Calculated properties

With r2SCAN+rVV10, we obtain for Be2Zn2MgTe5 (space group C2) a volume of 27 Å³ per atom. With r2SCAN+D3(BJ), we obtain for ZrTiHfS6 (space group Cm) a volume of 21 Å³ per atom. Calculations on Cu6LaAs2 (space group P4/mmm) with r2SCAN yield a volume of 16 Å³ per atom. Calculations on UKS3 (space group Pnma) with r2SCAN yield a volume of 27 Å³ per atom. With MACE-MPA-0 (machine-learned potential), we obtain for FeYB (space group P4/nmm) a volume of 16 Å³ per atom. With r2SCAN, we obtain for Sn4Sm3Pr2 (space group P21/c) a volume of 31 Å³ per atom. With r2SCAN, we obtain for Pd2CuSn3 (space group R-3c) a volume of 20 Å³ per atom. Calculations on ordered Ta0.5Nb0.5Mn2 (space group P-3m1) with r2SCAN yield a volume of 14 Å³ per atom. Calculations on NiFe3P2 (space group Pmc21) with r2SCAN yield a volume of 11 Å³ per atom. With r2SCAN+D3(BJ), we obtain for C7H3F2P (space group P21/m) a volume of 13 Å³ per atom. With r2SCAN, we obtain for In3Ag2Mg (space group P-4m2) a volume of 23 Å³ per atom. Calculations on Na2Mg6C7O21 (space group P-3c1) with HSE06 yield a volume of 10 Å³ per atom. Calculations on PtHf2SSe5 (space group P3m1) (under an applied pressure of 4 GPa) with rev-vdW-DF2 yield a volume of 22 Å³ per atom. Calculations on Sc6C3S (space group P21/m) with r2SCAN yield a volume of 17 Å³ per atom. Calculations on ZnPd3Mg2 (space group Cmmm) with r2SCAN yield a volume of 15 Å³ per atom. Calculations on ordered In0.4Ga0.6As (space group Imm2) with r2SCAN yield a volume of 25 Å³ per atom. Calculations on Y2Ru2Al (space group C2/c) with r2SCAN yield a volume of 20 Å³ per atom. Calculations on CaScPu2O8 (space group Pmmn) with r2SCAN yield a volume of 14 Å³ per atom. Calculations on Ga6Au3Pd (space group P3m1) (under an applied pressure of 8 GPa) with PET-OMAD-S (machine-learned potential) yield a volume of 17 Å³ per atom. Calculations on IrK2H2F8 (space group P21/c) with r2SCAN yield a volume of 14 Å³ per atom. With r2SCAN+rVV10, we obtain for FeTa4Se4 (space group Pbam) a volume of 22 Å³ per atom. Calculations on Nd8Cr7OsO24 (space group P-1) with r2SCAN+U yield a volume of 12 Å³ per atom. Calculations on PtBa2O4 (space group I41/acd) with r2SCAN yield a volume of 16 Å³ per atom. With vdW-DF3-opt2, we obtain for InPd (space group P213) a volume of 18 Å³ per atom.